Simulation summary

At the HSE06 level, MgCd2ZnS4 (Pc) shows a calculated min. direct gap of 3.00 eV and a calculated Eg (with SOC) of 2.98 eV.